As measured, TbMo2Fe10 (ThMn12 type, I4/mmm) has a saturation moment per atom of 0.377 μB (4.2 K).
Q: What does DFT (r2SCAN) give for TbMo2Fe10 (Immm) (remark: 4f moments left out)?
A: The magnetization M is 1.78 μ_B/atom.

Task: estimate the r2SCAN+rVV10 result for GeSiTe3 (C2/m).
Answer: magnetization M 0.00 μ_B/atom

Task: estimate the DFT (r2SCAN) result for CePdTl (P-62m).
Answer: magnetization M 0.00 μ_B/atom

Task: estimate the DFT (r2SCAN) result for HfFeCo2 (R-3m).
Answer: magnetization M 1.16 μ_B/atom

Q: What does hybrid DFT (HSE06) give for CoPt5 (C2/m) (P = 16 GPa)?
A: The magnetization M is 0.59 μ_B/atom.

Q: What does r2SCAN+U give for CeOF (R-3m)?
A: The magnetization M is 0.33 μ_B/atom.

Q: What does DFT (r2SCAN) give for LiCaBr3Cl2 (Pnma)?
A: The magnetization M is 0.00 μ_B/atom.

Task: estimate the DFT (r2SCAN) result for La4PdAg (P4/mcc).
Answer: magnetization M 0.00 μ_B/atom

Task: estimate the DFT (r2SCAN) result for MgAl10O16 (R3m).
Answer: magnetization M 0.00 μ_B/atom

Task: estimate the DFT (LDA) result for FeCo2Rh (I-4m2).
Answer: magnetization M 0.79 μ_B/atom

Task: estimate the r2SCAN+rVV10 result for Ra2MnAs2 (Ibam).
Answer: magnetization M 0.00 μ_B/atom

Q: What does DFT (r2SCAN) give for Li24Nb7WO28 (P1)?
A: The magnetization M is 0.00 μ_B/atom.

Task: estimate the DFT (r2SCAN) result for Sc2PaMoO8 (Cmmm).
Answer: magnetization M 0.00 μ_B/atom

Q: What does DFT (r2SCAN) give for Ca3Ni2 (Cmmm)?
A: The magnetization M is 0.00 μ_B/atom.

Task: estimate the optB88-vdW result for Y3MoO6 (R-3).
Answer: magnetization M 0.00 μ_B/atom

Q: What does r2SCAN+rVV10 give for Ba3(AsO4)2 (R-3m)?
A: The magnetization M is 0.00 μ_B/atom.

Task: estimate the DFT (r2SCAN) result for TiP4 (C2/c).
Answer: magnetization M 0.00 μ_B/atom

Task: estimate the WC result for MnCo (Pm-3m) (+4.5% [001] uniaxial strain).
Answer: magnetization M 2.00 μ_B/atom

Q: What does DFT-PBEsol give for CaMn2As2 (P4/nmm) (remark: not the ground state)?
A: The magnetization M is 1.21 μ_B/atom.

Q: What does DFT (r2SCAN) give for CaLa31 (Pm-3m)?
A: The magnetization M is 0.00 μ_B/atom.

Task: estimate the r2SCAN+rVV10 result for HgSe6S2 (C2).
Answer: magnetization M 0.00 μ_B/atom

Q: What does DFT (r2SCAN) give for Ni4N (Pm-3m)?
A: The magnetization M is 0.38 μ_B/atom.

Q: What does r2SCAN+rVV10 give for SrZr(BO3)2 (R-3)?
A: The magnetization M is 0.00 μ_B/atom.

Q: What does DFT (r2SCAN) give for Ba8Rh3RuO16 (I4/mmm)?
A: The magnetization M is 0.18 μ_B/atom.